Compound  Method  Remark  Static permittivity of the film's bulk crystal along the normal  Electronic permittivity of the film's bulk crystal along the normal
ZrSiO4(110) (I41/amd) on top of TiC(100) (Fm-3m)  r2SCAN+rVV10  this method missed its lab check  12.5  3.83
Zr3GeO8(101) (I-42m) on top of Ti(0001) (P63/mmc)  r2SCAN+rVV10  this method missed its lab check  24.4  4.86